Calculated properties

DFT (PBEsol) predicts that Co2 Th1 [Fd-3m, No. 227] has a cell volume (24 atoms) of 360.0 Å³.
MACE-MPA-0 (machine-learned potential) predicts that YAuNi [Imma] has a conventional cell volume of 220.8 Å³, a number of formula units Z of 4 and a volume per atom of 18.40 Å³.
r²SCAN+U predicts that Fe1 O4 Sc2 [I4_1/amd, No. 141] has a unit-cell volume (28 atoms) of 339.4 Å³ and a volume per atom of 12.12 Å³.
SevenNet-l3i5 (machine-learned potential) gives C1 Mg2 Na2 S1 [P4mm, No. 99] a volume of the unit cell (Z = 1) of 108.4 Å³.